Simulation summary

compound  space group  case  functional  remark  result
a-TiO2-ZrO2 (molar ratio 84:16)  -  -  r²SCAN  a learned potential made the glass  total dielectric constant (electronic + ionic) 31.120
Fe4Ir3Pd  Pmmm  -  r²SCAN  -  EFG Vzz (Pd) 3.89 ×10²¹ V/m²; EFG asymmetry parameter η at the Pd site 0.21; size of the Pd NMR quadrupolar coupling CQ 62.0 MHz; maximum palladium nuclear quadrupole resonance (NQR) frequency 18.4 MHz
Ca2MgPt3  R-3m  -  r²SCAN  -  Ca 3d partial density of states at the Fermi level per eV per Ca atom 0.23; Pt 5d partial density of states at the Fermi level per eV per Pt atom 0.18
ZnAl10O16  R3m  Ni_Zn center  r2SCAN with HSE06 band edges  further charges may be stable  luminescence band width at 300 K for capture of an electron by the defect with charge +1 0.71 eV